Task: estimate the DFT-r2SCAN result for LuAlO3 (Pmc21).
Answer: unit cell volume 107.4 Å³ and number of formula units Z 2

Q: What does DFT-HSE06 give for GaGe4In3O14 (R-3m)?
A: The cell volume V (hexagonal axes) is 672.8 Å³ and the number of formula units Z is 3.

Task: estimate the r2SCAN+D3(BJ) result for NbTeI3 (P2/c).
Answer: unit cell volume (Z = 4) 716.4 Å³

Task: estimate the PET-OMAD-S (machine-learned potential) result for Cd5HgZn2Se8 (P3m1).
Answer: volume of the conventional unit cell 428.3 Å³ and number of formula units Z 1

Task: estimate the DFT-PBEsol result for SnS (tin monosulfide) (P63/mmc).
Answer: cell volume (4 atoms) 95.00 Å³

Q: What does DFT-r2SCAN give for C2Hf3N (C2/m)?
A: The unit cell volume (12 atoms) is 145.8 Å³ and the volume per atom is 12.15 Å³.

Q: What does DFT-PBEsol give for Ge3N4 (P31c)?
A: The cell volume (28 atoms) is 349.1 Å³.

Task: estimate the DFT-PBEsol result for SnTi2W (Cmcm).
Answer: cell volume V (Z = 4) 267.5 Å³